Simulation summary

Within r2SCAN, HfZrInC (space group P-3m1) is found to have a real part of the dielectric function at 633 nm of 4.7 and an ε″(633 nm) of 17. Within r2SCAN+D4, Zn2CdO3 (space group P63mc) (remark: doubtful: it includes the strain energy of another functional's geometry) is found to have an enthalpy of formation of -1.47 eV/atom. AlSrF6 (space group Fm-3m) was studied in r2SCAN, where its Sr-site Vzz equals 0.00 ×10²¹ V/m², its Al-site Vzz equals 0.00 ×10²¹ V/m², its F-site Vzz equals 2.77 ×10²¹ V/m² and its F-site field-gradient asymmetry parameter equals 0.00. Within HSE06, an interstitial hydrogen atom in lithium hafnate (space group C2/c) is found to have a (+1/-1) defect level above the top of the valence band of 4.56 eV and a (+1/-1) defect level below the bottom of the conduction band of 1.46 eV. Within r2SCAN, molybdenum dinitride (space group P63/mmc) is found to have a frequency of the lowest Γ-point optical mode (negative values denote imaginary frequencies) of 160.0 cm⁻¹, a directionally averaged lattice thermal conductivity κL at 300 K of 122.3 W/mK, a lattice contribution to the thermal conductivity normal to the c axis at 300 K of 116.3 W/mK, a c-axis lattice thermal conductivity at 300 K of 134.3 W/mK and an orientation-averaged phonon thermal conductivity at 300 K for isotopically pure material of 170.3 W/mK. Within r2SCAN, α-PbO2-type zinc fluoride (evaluated at temperature T = 300 K) is found to have a cubic anharmonic force as a percentage of the harmonic force at classical thermal displacements of 21, a four-phonon scattering as a percentage of all scattering of heat-carrying phonons of 8 and a percentage of κ_lat carried by phonon coherences of 11. Within r2SCAN, SrLaGa3O7 (space group Cmm2) is found to have a vibrational contribution to the free energy at 50 K of 62 meV/atom, a vibrational contribution to the free energy at 100 K of 60 meV/atom, a vibrational contribution to the free energy at 200 K of 49 meV/atom, a vibrational contribution to the free energy at 298 K of 29 meV/atom, a vibrational contribution to the free energy at 600 K of -67 meV/atom and a vibrational contribution to the free energy at 1000 K of -250 meV/atom. Within HSE06, K2AgNbO4 (space group I-4) is found to have an atomic volume of 19.7 Å³/atom. C13H11BrN2O (space group P-1) was studied in r2SCAN+rVV10, where its stiffness matrix element C11 equals 11.5 GPa, its stiffness matrix element C12 equals 9.0 GPa, its stiffness matrix element C13 equals 10.2 GPa, its stiffness matrix element C22 equals 19.2 GPa, its stiffness matrix element C23 equals 7.9 GPa and its stiffness matrix element C33 equals 27.3 GPa. Within r2SCAN+U, K3U4O12 (space group R-3m) is found to have a dNN(U–O) of 2.08 Å and a dNN(K–O) of 2.95 Å. C7H7Cl2NO2S (space group P-1) was studied in r2SCAN+rVV10, where its electron density-of-states effective mass equals 7.4 m_e, its effective DOS Nc (T = 300 K) equals 5.1e+20 per cm³, its spacing of the two lowest CBs equals 0.17 eV, its mh* equals 3.7 m_e, its m*_DOS,h equals 3.5 m_e and its NV (300 K) equals 1.7e+20 per cm³. V2SnC (space group R-3m) was studied in r2SCAN, where its Drude plasma energy ħΩ_p equals 3.99 eV, its root mean square (RMS) electron velocity on the Fermi surface equals 3.74 ×10⁵ m/s, its ρλ equals 12.7 ×10⁻¹⁶ Ω m², its lowest Drude plasma frequency equals 2.05 eV, its highest plasma frequency ωp in any direction equals 4.67 eV and its figure of merit ρλ along the optimal transport axis equals 9.37 ×10⁻¹⁶ Ω m². Within r2SCAN, a (001) slab of Pd2RhSc8 (space group C2/m) (top layer ScPd, then Sc) is found to have a work function φ of 3.14 eV. Al4Hf5NaC8 (space group R-3m) was studied in r2SCAN, where its net spin moment equals 0.00 μ_B/atom. Within r2SCAN+rVV10, Au6RbCs3S5 (space group P31m) is found to have an energy above the convex hull of 8 meV/atom, an energy of cohesion of 3.49 eV/atom, a density of 6.53 g/cm3 and a formation energy per atom including spin-orbit coupling of -0.714 eV/atom. Ni3Ca2As (space group R-3m) was studied in PBEsol, where its calculated electronic band gap equals 0.00 eV.